compound & symmetry & method & result \\
\hline
In2Ga4AsP3Bi2 & C2, monoclinic & r²SCAN+rVV10 & conventional cell volume 616.2 Å³; number of formula units Z 2 \\
CdHg2Se2Te & Cmc2_1, orthorhombic & PBEsol & cell volume V (24 atoms) 731.2 Å³; volume per atom 30.46 Å³ \\
TaRuPt4 & F-43m, cubic & MACE-MPA-0 (machine-learned potential) & unit cell volume (24 atoms) 390.2 Å³ \\
Ca2Hg3In3 & Im-3m, cubic & r2SCAN & cell volume (32 atoms) 805.8 Å³ \\
hcp rhenium & P6_3/mmc, hexagonal & HSE06+D3 & unit cell volume 28.30 Å³; number of atoms in the cell 2 \\
InSbS3 & Cmc2_1, orthorhombic & rev-vdW-DF2 & unit-cell volume 477.9 Å³; number of formula units Z 4 \\
beta-silicon triboride & - & SCAN & conventional cell volume 646.4 Å³; number of atoms in the cell 64 \\
Sc3Sb2Se & Immm, orthorhombic & r²SCAN-L & unit cell volume (Z = 2) 284.3 Å³ \\
CaSnS2 & Imma, orthorhombic & PBEsol & volume of the conventional unit cell 747.4 Å³; number of formula units Z 8 \\
In2NP & P3m1, trigonal & r2SCAN & unit cell volume (4 atoms) 81.48 Å³ \\
B5P2AsSb2 & R3m, rhombohedral & PBEsol & unit cell volume (hexagonal axes) 432.2 Å³; number of formula units Z 3 \\
HfTiCN & P2/m & r2SCAN & cell volume V (Z = 2) 87.62 Å³ \\
Pb2CdSSe2 & I4mm, tetragonal & r2SCAN & volume of the conventional unit cell (12 atoms) 319.2 Å³ \\
tellurium dioxide (TeO2) & Pmc2_1, orthorhombic & PBE+D3 & cell volume V 191.1 Å³; number of formula units Z 4 \\
lanthanum monofluoride (LaF) & P321, trigonal & r2SCAN & volume of the conventional unit cell (78 atoms) 1694 Å³ \\
RbAlO2 & I-42d & MS1 & cell volume V (Z = 4) 252.3 Å³ \\
Fe5Co2PtNi2 & P4mm, tetragonal & PET-OMat-S (machine-learned potential) & unit cell volume (10 atoms) 119.3 Å³ \\
filled skutterudite EuOs4Sb12 & - & PBEsol & unit cell volume (Z = 2) 807.2 Å³ \\
SrCaTe2 & P4/mmm, tetragonal & r2SCAN & volume of the unit cell 140.8 Å³; number of formula units Z 1 \\
SnSi2O6 & C2, monoclinic & SevenNet-l3i5 (machine-learned potential) & cell volume V (Z = 2) 265.8 Å³; volume per atom 14.77 Å³ \\
Na2MgF4 & Cmmm, orthorhombic & r2SCAN & unit cell volume 187.3 Å³; number of atoms in the cell 14 \\
wurtzite AlN & P63mc & PBE+D3(BJ) & cell volume V (Z = 2) 41.53 Å³ \\
HoBi2O4I & P4/mmm, tetragonal & r2SCAN & volume of the unit cell 147.3 Å³; number of atoms in the cell 8 \\
Al6NP5 & P3m1, trigonal & r2SCAN & volume of the unit cell 225.3 Å³; number of atoms in the cell 12 \\
RbBeP & P63/mmc & LAK & conventional cell volume (Z = 2) 135.3 Å³; volume per atom 22.55 Å³ \\
YNi2Zn & Pmma, orthorhombic & r2SCAN & cell volume (8 atoms) 127.2 Å³ \\
MgFeP & P-62m, hexagonal & r2SCAN & cell volume V 127.3 Å³; number of atoms in the cell 9 \\
CaPdIn & P-62m, hexagonal & r2SCAN & unit-cell volume 202.8 Å³; number of formula units Z 3 \\
Ag2CdSnTe3S & Cm, monoclinic & r²SCAN+rVV10 & unit cell volume (16 atoms) 491.0 Å³ \\
V & Im-3m & r²SCAN+D4 & cell volume 26.36 Å³; number of atoms in the cell 2 \\
Sc3YAl2N6 & C2, monoclinic & PET-OMat-S+D3(BJ) (machine-learned potential) & cell volume V (Z = 2) 263.2 Å³ \\
EuAg5In & Pnma, orthorhombic & r2SCAN & unit cell volume (28 atoms) 585.2 Å³ \\